DFT results

orthorhombic neodymium zinc germanide (Nd2Zn3Ge6) (No. 63) / r²SCAN / reflectance (450 nm): 58 % / reflectance (550 nm): 55 % / reflectance (633 nm): 54 % / reflectance (650 nm): 55 %
tetragonal intermetallic Sr2MgIn3Ga4 (No. 115) / r²SCAN / reflectance (450 nm): 59 % / reflectance (550 nm): 59 % / reflectance (633 nm): 58 % / reflectance (650 nm): 56 %
rhombohedral palladium aluminum telluride (PdAlTe2) (No. 160) / r²SCAN+rVV10 / reflectance (450 nm): 31 % / reflectance (550 nm): 22 % / reflectance (633 nm): 24 % / reflectance (650 nm): 25 %
monoclinic iridium bismuth sulfide (Ir3Bi2S2) (No. 12) / r²SCAN / reflectance (450 nm): 46 % / reflectance (550 nm): 45 % / reflectance (633 nm): 44 % / reflectance (650 nm): 43 %
Au4SnBi2Sb (I4/mmm) / r²SCAN+rVV10 / reflectance (450 nm): 84 % / reflectance (550 nm): 81 % / reflectance (633 nm): 80 % / reflectance (650 nm): 81 %
tetragonal intermetallic CrCoPt2 (No. 139) / r²SCAN / reflectance (450 nm): 57 % / reflectance (550 nm): 63 % / reflectance (633 nm): 66 % / reflectance (650 nm): 67 %
orthorhombic intermetallic HfCu2Au (No. 59) / r²SCAN / reflectance (450 nm): 48 % / reflectance (550 nm): 50 % / reflectance (633 nm): 51 % / reflectance (650 nm): 52 %
Ba2PtSi (R3m) / r²SCAN+rVV10 / reflectance (450 nm): 39 % / reflectance (550 nm): 46 % / reflectance (633 nm): 54 % / reflectance (650 nm): 55 %
orthorhombic intermetallic Ru5AuAl6 (No. 71) / r²SCAN / reflectance (450 nm): 42 % / reflectance (550 nm): 39 % / reflectance (633 nm): 35 % / reflectance (650 nm): 35 %
tetragonal intermetallic Ca2AuGa12 (No. 123) / r²SCAN / reflectance (450 nm): 64 % / reflectance (550 nm): 62 % / reflectance (633 nm): 59 % / reflectance (650 nm): 59 %
La3GaN (Imma) / r²SCAN+rVV10 / reflectance (450 nm): 52 % / reflectance (550 nm): 51 % / reflectance (633 nm): 57 % / reflectance (650 nm): 57 %
tetragonal intermetallic BaMgRhGa2 (No. 123) / r²SCAN / reflectance (450 nm): 51 % / reflectance (550 nm): 45 % / reflectance (633 nm): 45 % / reflectance (650 nm): 44 %
tetragonal intermetallic Ba3MgAg2 (No. 123) / r²SCAN / reflectance (450 nm): 54 % / reflectance (550 nm): 40 % / reflectance (633 nm): 32 % / reflectance (650 nm): 30 %
hexagonal intermetallic Y3PdPt2In3 (No. 189) / r²SCAN / reflectance (450 nm): 49 % / reflectance (550 nm): 51 % / reflectance (633 nm): 48 % / reflectance (650 nm): 48 %
rhombohedral tantalum platinum carbide (Ta2PtC) (No. 166) / r²SCAN / reflectance (450 nm): 47 % / reflectance (550 nm): 51 % / reflectance (633 nm): 55 % / reflectance (650 nm): 55 %